crystal	symmetry	theory	principal EFG component Vzz at the P site [×10²¹ V/m²]	EFG asymmetry parameter η at the P site
AcGa(PO₄)₂	#147	r²SCAN	-0.191	0.00